DFT results

Crystal, Space group, Theory, Result
Ca3Al, Fm-3m, GGA-PBEsol, conventional cell volume (Z = 4) 481.0 Å³; volume per atom 30.06 Å³
BaNa2HfSe4, I-42m, PET-OMAD-S (machine-learned potential), unit-cell volume 469.8 Å³; number of formula units Z 2
half-Heusler LuPdBi, F-43m, r2SCAN meta-GGA, unit cell volume 289.5 Å³; number of atoms in the cell 12; volume per atom 24.13 Å³
SnBiSbTe4, I-4m2, GGA-PBEsol, conventional cell volume 468.3 Å³; number of formula units Z 2
Er2CdS4 spinel, -, SCAN, cell volume V (Z = 8) 1371 Å³; volume per atom 24.48 Å³
Ca7PtGa16Se16S16, P2, r²SCANh, unit cell volume 1336 Å³; number of formula units Z 1
Ne, Fm-3m, DFT-LDA, volume of the conventional unit cell (4 atoms) 56.53 Å³
Li2HfBr6, R-3, r2SCAN meta-GGA, "unit cell volume (hexagonal axes, Z = 3) 757.1 Å³; volume per atom 28.04 Å³"
Co2Ni2GeSi3, Pm, SevenNet-l3i5 (machine-learned potential), unit cell volume 98.55 Å³; number of formula units Z 1; volume per atom 12.32 Å³
CuCNSe, R3m, WC, unit cell volume (hexagonal axes) 238.9 Å³; number of formula units Z 3
TiCuSn, P6_3mc, r²SCAN+rVV10, unit cell volume 99.36 Å³; number of atoms in the cell 6
Pb2GaNbO6, Amm2, MACE-MPA-0 (machine-learned potential), volume of the unit cell (20 atoms) 272.0 Å³
Cd2Sn2As2BiSb, C2, PBE0, volume of the conventional unit cell 512.7 Å³; number of atoms in the cell 16
Ag12Au4Te7Se, P1, r2SCAN meta-GGA, unit cell volume 563.8 Å³; number of formula units Z 1; volume per atom 23.49 Å³
β-NiAl, -, r2SCAN meta-GGA, volume of the conventional unit cell 23.52 Å³; number of formula units Z 1; volume per atom 11.76 Å³
BeAl6O10, P2_1/c, "MACE-MPA-0 (a learned potential that was trained on PBE), at its own relaxed structure and not DFT's", unit cell volume 1214 Å³; number of atoms in the cell 136; volume per atom 8.930 Å³
Bi2Se2Te, Pm, GFN1-xTB (tight binding), volume of the unit cell (10 atoms) 273.9 Å³
YPd6Sb, P4/mmm, optPBE-vdW, unit-cell volume (Z = 1) 138.3 Å³; volume per atom 17.28 Å³
Fe2MnNiGe8, Immm, GGA-PBEsol, unit-cell volume (24 atoms) 397.0 Å³
KMoO2, R-3m, HSE06 hybrid DFT, unit cell volume (hexagonal axes) 160.7 Å³; number of atoms in the cell 12; volume per atom 13.39 Å³
Na4LiMnOF5, R3m, r²SCAN+U, "cell volume (hexagonal axes, 36 atoms) 443.2 Å³"
BSe, Fmm2, rev-vdW-DF2, volume of the unit cell 263.6 Å³; number of formula units Z 8; volume per atom 16.48 Å³
Y3O, R-3c, r2SCAN meta-GGA, unit cell volume (hexagonal axes) 559.2 Å³; number of atoms in the cell 24; volume per atom 23.30 Å³
TiMoNiAu, P4mm, r²SCAN-L, unit cell volume 60.31 Å³; number of atoms in the cell 4